* Sn₂Pb₃Si₃ (space group Cmm2), (001) plane strained biaxially by -1%: DFT (r2SCAN) distance from Si to its farthest first-shell neighbor 2.705 Å, (001) out-of-plane strain 0.963 %